{"formula": "Al₅GaP₅N", "sg": "P3m1", "xc": "MS1", "volume of the unit cell [Å³]": 227.0, "number of atoms in the cell": 12, "volume per atom [Å³]": 18.92}
{"formula": "ZnGeP₂", "sg": "Fdd2", "xc": "r2SCAN", "unit-cell volume [Å³]": 635.7, "number of atoms in the cell": 32}